| crystal | symmetry | functional | result |
|---|---|---|---|
| tetragonal Sc₂AsO₂ | No. 139 | GGA-PBEsol | unit-cell volume (Z = 2) 148.4 Å³; volume per atom 14.84 Å³ |
| tetragonal CaPtFeSi₂ | No. 119 | optPBE-vdW | unit cell volume 164.9 Å³; number of formula units Z 2 |
| orthorhombic Bi₂SO₆ | No. 68 | rMS-RPBEl | volume of the conventional unit cell 495.1 Å³; number of formula units Z 4 |
| monoclinic FrNa₂LiCu₂P₂ | No. 12 | GGA-PBEsol | volume of the conventional unit cell (16 atoms) 375.8 Å³; volume per atom 23.49 Å³ |
| tetragonal BeCaO₂ | No. 122 | r²SCAN | unit cell volume 162.6 Å³; number of atoms in the cell 16 |
| orthorhombic AuCu₂GaS₄ | No. 42 | GGA-PBEsol | cell volume 598.2 Å³; number of formula units Z 4; volume per atom 18.69 Å³ |
| cubic AgAu₂Pt | No. 216 | RPBE | unit-cell volume (Z = 4) 288.4 Å³ |
| LaScO3 | C2/m | MACE-MPA-0+D3(BJ) (machine-learned potential) | unit cell volume 290.0 Å³; number of atoms in the cell 20 |